Crystal & Symmetry & Method & Result \\
\hline
triclinic ZnHPO4·H2O & P-1, No. 2 & r2SCAN+rVV10 & electron mass within layers 0.47 m_e; electron density of states mass 0.47 m_e; effective density of conduction states at 300 K 8.1e+18 per cm³; distance to the next conduction band 1.18 eV; hole mass 8.6 m_e; hole mass within layers 5.9 m_e \\
orthorhombic InTa2S4 & Imm2, No. 44 & r2SCAN & states at the Fermi level per eV per atom of its element (In 5s) 0.025; states at the Fermi level per eV per atom of its element (In 5p) 0.061; states at the Fermi level per eV per atom of its element (Ta 5d) 0.83; states at the Fermi level per eV per atom of its element (S 3p) 0.089 \\
orthorhombic Nd2Cu2O5 & Pbam, No. 55 & r2SCAN+U & mean Bader charge (Nd) 2.18 e; mean Bader charge (Cu) 1.09 e; mean Bader charge (O) -1.31 e \\
CsSnI4 & Cmcm & r2SCAN+rVV10 & absorption of a small sphere in water (400 to 700 nm) 7.3 μm²/μm³; absorption of a small sphere in water (700 to 1350 nm) 6.3 μm²/μm³ \\
tetragonal La4Pt2Au & I4_1/amd, No. 141 & r2SCAN & mean Bader charge (La) 1.40 e; mean Bader charge (Pt) -1.83 e; mean Bader charge (Au) -1.93 e \\
creedite (Ca3Al2(SO4)(OH)2F8·2H2O) & - & r2SCAN & electron effective mass 0.57 electron masses \\
monoclinic Au3CuAg2 & C2/m, No. 12 & HSE12s+SOC & volume 16.7 Å³ per atom \\
tetragonal CrAgAl2 & P4/nmm, No. 129 & r2SCAN & volume 14.9 Å³ per atom \\